DFT results

Within HSE06, CuPt in P4/mmm, no. 123 is found to have a unit cell volume of 27.21 Å³ and a number of atoms in the cell of 2.
BeNaF3 in C2221, no. 20 was studied in r2SCAN+rVV10, where its unit cell volume (20 atoms) equals 210.0 Å³.